Computed values

Rb2Ag2SeTe [P-6m2, No. 187] by r2SCAN → ΔEf -0.8 eV atom⁻¹
La2FeRhO6 [P21/c, No. 14] by r²SCAN+U → volume 12 A^3/atom
WRuCoNi [Pmmm], +2% biaxial strain in the (001) plane by r²SCAN+rVV10 → volume 13 A^3/atom
6H-perovskite Ba3NiRu2O9, (10-10)-oriented surface, half a layer of Ba2Ni2 termination above O by r²SCAN+U → Δz of surface Ba (positive away from the slab center) -0.16 Å, Δz of surface Ni (positive away from the slab center) -0.56 Å
Sr2Ir3PtGa4 [P-4m2, No. 115], neutral Pt self-interstitial (Pt_i), 30-atom cell by PBEsol → mean density of states in a window of roughly ±0.4 eV centred on EF 0.374 states/eV per atom
Zr3Rh2PtAl3 [P-62m, No. 189] by r2SCAN → ratio of absorption cross-section to particle volume for a small sphere suspended in water at wavelengths of 400 to 700 nm 13 μm²/μm³, ratio of absorption cross-section to particle volume for a small sphere suspended in water at wavelengths of 700 to 1350 nm 4.1 μm²/μm³
Na3CeY2O6 [C2/m, No. 12] by HSE06 → calculated smallest direct band-gap energy Eg,dir 3.07 eV
PtSb2 [Fm-3m, No. 225] by r²SCAN+rVV10 → calculated energy band gap 0.0 eV [experimental value: PtSb2 (pyrite, Pa-3): band gap = 0.11 eV]